Mn$_4$Rh$_4$Ir$_3$PtSi$_4$ in P$\bar{4}$3m, cubic
functional: PBEsol
remark: another spin order may be lower
total spin moment: 18.57 μB/formula unit